Simulation summary

Pd1 Sn1 Y1 (P-62m, no. 189) / r²SCAN / elastic stiffness coefficient c33: 130.6 GPa / elastic stiffness coefficient c44: 58.67 GPa / isotropic Poisson ratio (VRH): 0.302 / polycrystalline longitudinal elastic wave velocity vl: 4.543 km/s / transverse sound velocity vt of the polycrystalline aggregate: 2.422 km/s / Debye characteristic temperature from elastic data: 288.7 K
Sc3PdPt2 (P4/mmm) / r²SCAN / CIELAB lightness: 76 / CIELAB a*: -6 / CIELAB b*: 40 / CIELAB chroma C*: 40
HfTi4Nb2 (R-3m) / r²SCAN / G-modulus: 24.9 GPa / Young's modulus E: 69.7 GPa / Poisson coefficient: 0.40 / ρ_calc: 7.17 g/cc / B: 115 GPa / A^U: 0.81
Ga5 I6 Tl1 (C2/m, no. 12) / r²SCAN+rVV10 / minimum Ga–I interatomic distance: 3.19 Å / minimum Tl–I interatomic distance: 3.39 Å